First-principles data

r2SCAN with HSE06 band edges run on K2HfH6 [P-62m, No. 189], substitutional Ba on the K site, in equilibrium with the phases into which the crystal would decompose (remark: further charges may be stable) finished: formation energy for E_F in the middle of the band gap = -0.45 eV
DFT (PBEsol) run on Fe2CoSi [Cmcm, No. 63] finished: calculated density = 7.78 g cm⁻³, formation energy with respect to competing phases = 95 meV atom⁻¹, DOS at the Fermi level = 1.11 per eV per atom
r2SCAN meta-GGA run on VCr3 [Cmcm] finished: intensity reflection coefficient at 450 nm = 56 %, intensity reflection coefficient at 550 nm = 57 %, intensity reflection coefficient at 633 nm = 57 %, intensity reflection coefficient at 650 nm = 56 %
r2SCAN meta-GGA run on Y2Zn5Si [Cmcm, No. 63] finished: E_f = -0.51 eV per atom
optB86b-vdW run on W2Mo [Fmmm, No. 69] finished: DOS within ~0.2 eV of E_F = 0.516 states/eV per atom, mean Fermi speed = 7.581 10⁵ m/s
fully quasi-harmonic phonons in HSE06 (with r2SCAN's k-mesh correction) run on magnesium zirconate [R-3, No. 148] finished: α_V/3 (300 K, full QHA, HSE06) = 9.0 ppm/K
r2SCAN meta-GGA run on Ca3Pt4Al7 [C2/m] finished: PDOS(E_F) of calcium 3d orbitals per eV per atom of Ca = 0.30, PDOS(E_F) of platinum 5d orbitals per eV per atom of Pt = 0.19, PDOS(E_F) of aluminum 3p orbitals per eV per atom of Al = 0.36
r2SCAN+U run on CuCo2F9 [C2, No. 5] finished: valence-band separation E_v1 − E_v2 within the VBM spin channel = 0.00 eV
r2SCAN+U run on RbEu2Cl6 [P-31m, No. 162] finished: mean Eu spin magnetic moment including the spin polarization it induces = 6.48 μ_B
r2SCAN and HSE06 run on lithium superoxide [Pbca, No. 61] finished: ε_s = 13.3
r2SCAN+rVV10 run on amorphous lanthanum silicon oxynitride (Si/(La+Si) = 0.12, N/(N+O) = 0.18) (remark: a learned potential made the glass; this method failed its lab check; its conductivities tend to be low) finished: AF thermal conductivity at 600 K = 0.756 W/m-K
r2SCAN + SOC run on Ba2HfTe2S2 [I4/mmm, No. 139] (remark: The undoped crystal's own electrons and holes change the coefficient by 10 μV/K or more up to 10¹⁸ per cm³ at 300 K, up to 10¹⁹ at 600 K and up to 10²⁰ at 900 K, and the second set's often at heavier doping and lower temperature too. Those values, of which some even have their sign reversed, hang on the gap, and on giving electrons and holes the same relaxation time. r2SCAN usually makes a gap too narrow. HSE06 gives these bands a gap of 0.56 eV) finished: intrinsic carrier density at 300 K = 8.8e+16 per cm³, intrinsic carrier density at 600 K = 2.8e+18 per cm³, intrinsic carrier density at 900 K = 1.2e+19 per cm³